First-principles data

the HfO$_{2}$–crystalline Ru$_{3}$Tl interface was studied in r2SCAN with HSE06 band edges (remark: a learned potential made the glass; doubtful), where its Schottky barrier height for holes equals 3.441 eV. Within r2SCAN with HSE06 band edges, the Ga/Cd$_{2}$SeTe(001) interface (remark: this method failed a lab check: a barrier's change between two contacts on one III–V crystal; this method failed a lab check: a barrier's change between two nitrides or other such compounds on Si or Ge) is found to have a Schottky barrier height for holes of 1.21 eV. amorphous Al0.8P0.2O1.7 on GaN was studied in r2SCAN with hybrid band edges (remark: a learned potential made the glass), where its valence band offset (VBO, hole barrier) equals 1.55 eV. Within r2SCAN with HSE06 band edges, the ZrO$_{2}$–GaY interface (remark: a learned potential made the glass; doubtful) is found to have a Schottky barrier height for holes of 4.29 eV. Within r2SCAN with HSE06 band edges, the ZrO$_{2}$–AlPb interface (remark: a learned potential made the glass; doubtful) is found to have a Schottky barrier height for holes of 4.169 eV. Within r2SCAN with HSE06 band edges, the HfO$_{2}$–crystalline HfNbN$_{2}$ interface, interfacial oxygen 4.5 nm⁻² (remark: a learned potential made the glass; doubtful) is found to have a Schottky barrier height for holes of 3.445 eV. Within r2SCAN+rVV10 with HSE06 band edges, the tetragonal Nb$_{4}$O$_{5}$(201)/hexagonal TlInS$_{2}$(0001) interface (remark: this method failed a lab check: a barrier's change between two metals on one substrate) is found to have a Schottky barrier height for holes of 0.96 eV. the ZrO$_{2}$–crystalline Mo$_{3}$Ru interface was studied in r2SCAN with HSE06 band edges (remark: a learned potential made the glass; doubtful), where its Schottky barrier height for holes equals 3.614 eV. Within r2SCAN with HSE06 band edges, the Al$_{2}$O$_{3}$–crystalline ScZrC$_{2}$ interface (remark: a learned potential made the glass; doubtful) is found to have a Schottky barrier height for holes of 4.987 eV. Within r2SCAN with HSE06 band edges, the SiO$_{2}$–Y$_{3}$Ni interface (remark: a learned potential made the glass; doubtful) is found to have a Schottky barrier height for holes of 5.958 eV. the tetragonal Ni$_{3}$P(110)/rhombohedral Bi$_{2}$Se$_{3}$(0001) interface was studied in r2SCAN+rVV10 with HSE06 band edges (remark: this method failed a lab check: a barrier's change between two metals on one substrate), where its Schottky barrier height for holes equals 1.02 eV. Lu3Mo on amorphous ZrO2 was studied in r2SCAN with HSE06 band edges (remark: a learned potential made the glass; doubtful), where its Schottky barrier height for holes equals 4.30 eV.